- Ag3Bi2SbTe6 in P-3m1: SevenNet-l3i5 (machine-learned potential) unit cell volume 355.2 Å³, number of atoms in the cell 12
- ScNbSi in I4/mmm: SevenNet-0 (machine-learned potential) unit cell volume (Z = 4) 223.5 Å³
- hexagonal CoTe (cobalt monotelluride) in P63/mmc: r²SCAN cell volume (4 atoms) 74.64 Å³
- hexagonal KHgSb in P63/mmc: GGA-PBE cell volume V (6 atoms) 221.4 Å³, volume per atom 36.90 Å³
- cubic KMoO3 in Pm-3m: r²SCAN conventional cell volume (Z = 1) 60.10 Å³, volume per atom 12.02 Å³
- tetragonal Cs2(UO2)2(SeO4)3 in P-421m: r²SCAN volume of the conventional unit cell 817.9 Å³, number of formula units Z 2
- orthorhombic AgAu4I5 in C2221: HSEsol unit-cell volume (40 atoms) 1358 Å³, volume per atom 33.95 Å³
- hexagonal SiP2O7 (silicon diphosphate) in P63/m: revTPSS volume of the conventional unit cell 235.6 Å³, number of formula units Z 2
- monoclinic CsC2N5 in C2/c: r²SCAN unit cell volume 554.9 Å³, number of formula units Z 4, volume per atom 17.34 Å³
- tetragonal SrSnO in P4/nmm: r²SCAN cell volume V (Z = 2) 164.2 Å³
- tetragonal Rb2ZrBr2Cl4 in I4/m: r2SCAN+rVV10 unit cell volume (18 atoms) 540.9 Å³
- HgCd2Se2S in P3m1: HSE unit cell volume (6 atoms) 167.8 Å³